According to r2SCAN+rVV10, Cs<sub>2</sub>Li<sub>3</sub>I<sub>5</sub> (space group #12) has a conventional cell volume of 757.0 Å³, a number of formula units Z of 2 and a volume per atom of 37.85 Å³.
According to r²SCAN, ZrNb2V3Ir2 (space group C2) has a conventional cell volume of 251.7 Å³, a number of formula units Z of 2 and a volume per atom of 15.73 Å³.
According to Tersoff (force field), Ge<sub>3</sub>Si (space group #11) has a conventional cell volume (8 atoms) of 175.5 Å³.
At the GGA-PBEsol level, CuMgO2 (space group Cmme) shows a conventional cell volume (Z = 4) of 149.3 Å³.
At the GGA-PBEsol level, ZrNb<sub>3</sub>N<sub>4</sub> (space group #187) shows a conventional cell volume of 85.83 Å³, a number of formula units Z of 1 and a volume per atom of 10.73 Å³.
At the r²SCAN level, Ni<sub>2</sub>SbTe (space group #187) shows a conventional cell volume of 70.84 Å³ and a number of atoms in the cell of 4.
According to BLYP, UB<sub>4</sub> (space group #127) has a conventional cell volume of 203.8 Å³, a number of atoms in the cell of 20 and a volume per atom of 10.19 Å³.
At the PBE0+SOC level, In<sub>4</sub>AsPSb<sub>2</sub> (space group #82) shows a conventional cell volume of 490.6 Å³, a number of formula units Z of 2 and a volume per atom of 30.66 Å³.
At the rVV10 level, CTe<sub>2</sub> (space group #164) shows a conventional cell volume (Z = 1) of 66.66 Å³.
At the HSE level, Hf<sub>2</sub>ZrTaW<sub>4</sub>Si<sub>4</sub> (space group #38) shows a conventional cell volume of 380.4 Å³ and a number of atoms in the cell of 24.
At the r²SCAN level, OsAlB (space group Cmcm) shows a conventional cell volume (Z = 4) of 134.4 Å³ and a volume per atom of 11.20 Å³.
At the HISS level, RbLiHgF6 (space group P312) shows a conventional cell volume (Z = 1) of 157.2 Å³ and a volume per atom of 17.46 Å³.
At the r²SCAN level, CrP2O7 (space group P21) shows a conventional cell volume (20 atoms) of 247.0 Å³ and a volume per atom of 12.35 Å³.
At the r2SCAN+rVV10 level, Ba<sub>2</sub>NbO<sub>3</sub>F<sub>2</sub> (space group #107) shows a conventional cell volume of 264.0 Å³ and a number of formula units Z of 2.
According to AM05, Hf2SiGe (space group Pmn21) has a conventional cell volume of 137.5 Å³, a number of atoms in the cell of 8 and a volume per atom of 17.19 Å³.
According to r²SCAN, NbNi6In (space group P4/mmm) has a conventional cell volume of 98.53 Å³ and a number of formula units Z of 1.